DFT results

a-Si0.62P0.2Zn0.18O1.92
functional: r2SCAN+rVV10
remark: a learned potential made the glass; this method failed its lab check; its conductivities tend to be low
thermal conductivity at 100 K from Allen-Feldman theory: 0.406 W/mK
thermal conductivity at 150 K from Allen-Feldman theory: 0.540 W/mK
thermal conductivity at 200 K from Allen-Feldman theory: 0.633 W/mK
thermal conductivity at 250 K from Allen-Feldman theory: 0.700 W/mK
thermal conductivity at 400 K from Allen-Feldman theory: 0.823 W/mK
thermal conductivity at 500 K from Allen-Feldman theory: 0.869 W/mK

a-Ge41Te59
functional: r2SCAN+rVV10
remark: a learned potential made the glass; this method failed its lab check; its conductivities tend to be low
thermal conductivity at 600 K from Allen-Feldman theory: 0.161 W/mK

a-In5Se95
functional: r2SCAN+rVV10
remark: a learned potential made the glass; this method failed its lab check; its conductivities tend to be low
thermal conductivity at 600 K from Allen-Feldman theory: 0.133 W/mK

a-Ge10S20Sb28Se42
functional: r2SCAN+rVV10
remark: a learned potential made the glass; this method failed its lab check; its conductivities tend to be low
thermal conductivity at 100 K from Allen-Feldman theory: 0.141 W/mK
thermal conductivity at 150 K from Allen-Feldman theory: 0.151 W/mK
thermal conductivity at 200 K from Allen-Feldman theory: 0.155 W/mK
thermal conductivity at 250 K from Allen-Feldman theory: 0.158 W/mK
thermal conductivity at 400 K from Allen-Feldman theory: 0.160 W/mK
thermal conductivity at 500 K from Allen-Feldman theory: 0.161 W/mK

a-Ti0.82Al0.18O1.91
functional: r2SCAN+rVV10
remark: a learned potential made the glass; this method failed its lab check; its conductivities tend to be low
thermal conductivity at 600 K from Allen-Feldman theory: 1.48 W/mK

a-Si0.54Mg0.26Ti0.2O1.74
functional: r2SCAN+rVV10
remark: a learned potential made the glass; this method failed its lab check; its conductivities tend to be low
thermal conductivity at 600 K from Allen-Feldman theory: 1.20 W/mK

a-Si-C (10 at.% C, balance Si, density 2.368 g/cm³)
functional: r2SCAN+rVV10
remark: a learned potential made the glass; this method failed its lab check; its conductivities tend to be low
thermal conductivity at 100 K from Allen-Feldman theory: 0.455 W/mK
thermal conductivity at 150 K from Allen-Feldman theory: 0.612 W/mK
thermal conductivity at 200 K from Allen-Feldman theory: 0.703 W/mK
thermal conductivity at 250 K from Allen-Feldman theory: 0.758 W/mK
thermal conductivity at 400 K from Allen-Feldman theory: 0.829 W/mK
thermal conductivity at 500 K from Allen-Feldman theory: 0.848 W/mK